According to r2SCAN shifted to the HSE06 gap, calcium americium vanadium oxide (CaAmV$_2$O$_8$) (I$\bar{4}$m2) has a refractive index n (λ → ∞) of 2.16, a high-frequency dielectric constant of 4.68, a refractive index at a wavelength of 589 nm of 2.46, a long-wavelength Δn of 0.246, a double refraction for 589 nm light of 0.462 and a photon energy hν at the 1 per micron onset of direct absorption of 2.20 eV.
According to r2SCAN+U shifted to the HSE06 gap, Cr1 F6 Ti1 (P-1) has a refractive index n (λ → ∞) of 1.62, a high-frequency dielectric constant of 2.63, a refractive index at a wavelength of 589 nm of 1.68, a long-wavelength Δn of 0.093, a double refraction for 589 nm light of 0.168 and a photon energy hν at the 1 per micron onset of direct absorption of 2.79 eV.